{"compound": "Sr2BiAlO6", "space_group": "I4/m, tetragonal", "method": "r2SCAN", "volume of the unit cell [Å³]": 250.4, "number of formula units Z": 2}
{"compound": "SrAuZnGa2", "space_group": "I-4m2, tetragonal", "method": "r2SCAN", "unit cell volume [Å³]": 208.1, "number of atoms in the cell": 10, "volume per atom [Å³]": 20.81}
{"compound": "BAl2InSb2As2", "space_group": "P2", "method": "r2SCAN", "volume of the unit cell (8 atoms) [Å³]": 196.3}
{"compound": "MnP-type VS", "method": "PET-OMat-S (machine-learned potential)", "unit-cell volume [Å³]": 108.7, "number of formula units Z": 4}
{"compound": "Ag5Te3", "space_group": "I4/mcm", "method": "r²SCAN+rVV10", "cell volume V [Å³]": 779.5, "number of atoms in the cell": 32, "volume per atom [Å³]": 24.36}
{"compound": "CSiO4", "space_group": "I41md, tetragonal", "method": "PET-OMat-S (machine-learned potential)", "conventional cell volume [Å³]": 235.3, "number of atoms in the cell": 24}
{"compound": "Hf2NbC3", "space_group": "P63mc, hexagonal", "method": "r2SCAN", "unit cell volume (12 atoms) [Å³]": 144.4}
{"compound": "Cr3Si-type Mo3Pt", "method": "TM", "volume of the conventional unit cell [Å³]": 123.3, "number of formula units Z": 2}
{"compound": "BiInO4", "space_group": "P2/c, monoclinic", "method": "r²SCAN+rVV10", "cell volume V (12 atoms) [Å³]": 155.0}
{"compound": "ZrSe3", "space_group": "P21/m", "method": "rev-vdW-DF2", "volume of the unit cell [Å³]": 190.8, "number of atoms in the cell": 8}
{"compound": "TiSnPt2S8", "space_group": "C2/m, monoclinic", "method": "r2SCAN", "unit-cell volume [Å³]": 505.6, "number of atoms in the cell": 24}
{"compound": "Ta2Mo3", "space_group": "R-3m, rhombohedral", "method": "HSE06", "cell volume V (hexagonal axes, Z = 3) [Å³]": 245.1}